When La₅AsS₄ in I4/mmm, No. 139 is calculated with r2SCAN+rVV10, the density of states at the Fermi energy is 0.46 per eV per atom. We ran r2SCAN on CuPdAsO₆ in P3̄1c, No. 163 and found that its density of states at the Fermi energy is 0.30 per eV per atom. When CoAuSb₆ in C2/m, No. 12 is calculated with r2SCAN+rVV10, the density of states at the Fermi energy is 0.53 per eV per atom. We ran r2SCAN on Ti₂NbSnN in Cmcm, No. 63 and found that its density of states at the Fermi energy is 0.58 per eV per atom. We ran r2SCAN on MgIn3Ga in P-1 and found that its density of states at the Fermi energy is 0.36 per eV per atom. When Sr₂PdCmO₆ in P2₁/c, No. 14 is calculated with r2SCAN, the density of states at the Fermi energy is 0.40 per eV per atom. We ran r2SCAN on MgPt2In4 in R-3m and found that its density of states at the Fermi energy is 0.39 per eV per atom. When MoCrP in P6̄2m, No. 189 is calculated with r2SCAN, the density of states at the Fermi energy is 0.66 per eV per atom. When Cu₁₄AuGa in Amm2, No. 38 is calculated with r2SCAN, the density of states at the Fermi energy is 0.30 per eV per atom. We ran r2SCAN on Au3InSb2 in I4/mmm and found that its density of states at the Fermi energy is 0.38 per eV per atom. We ran r2SCAN+U on SrFe₂IrO₆(O₂) in P1̄, No. 2 and found that its density of states at the Fermi energy is 0.065 per eV per atom. When LaRhAl₄Si₂ in P4/mmm, No. 123 is calculated with r2SCAN, the density of states at the Fermi energy is 0.31 per eV per atom. We ran r2SCAN on Cr6BC3 in Amm2 and found that its density of states at the Fermi energy is 0.51 per eV per atom. When Mg₅Ag in R32, No. 155 is calculated with r2SCAN, the density of states at the Fermi energy is 0.26 per eV per atom. We ran r2SCAN on V₂PdC in R3̄m, No. 166 and found that its density of states at the Fermi energy is 0.68 per eV per atom. We ran r2SCAN+U on Ba₄MnSb₃O₁₂ in Im3̄m, No. 229 and found that its density of states at the Fermi energy is 0.072 per eV per atom. We ran r2SCAN on IrAu₈ in I4/mmm, No. 139 and found that its density of states at the Fermi energy is 0.53 per eV per atom. We ran r2SCAN on MgHfZrIn in P4/nmm, No. 129 and found that its density of states at the Fermi energy is 0.67 per eV per atom. When Mg5PdIn6 in Immm is calculated with r2SCAN, the density of states at the Fermi energy is 0.37 per eV per atom. We ran r2SCAN on Sc₄MnRu₃ in I4/mmm, No. 139 and found that its density of states at the Fermi energy is 0.55 per eV per atom. When Nb₃S in I4̄2m, No. 121 is calculated with r2SCAN, the density of states at the Fermi energy is 0.50 per eV per atom. We ran r2SCAN on AuZr₂O₂ in I4/mmm, No. 139 and found that its density of states at the Fermi energy is 0.43 per eV per atom. When Mg₈IrBi₂ in C2/m, No. 12 is calculated with r2SCAN, the density of states at the Fermi energy is 0.28 per eV per atom. We ran r2SCAN on YScPt₂ in P4/mmm, No. 123 and found that its density of states at the Fermi energy is 0.52 per eV per atom.